Computed values

1. KCs3S2 (P-4m2, No. 115), neutral K monovacancy, 24-atom cell: hybrid DFT (HSE06) (remark: doubtful: the k-mesh, or the interpolation on it, may be too coarse) computed widest gap near the Fermi level 2.580 eV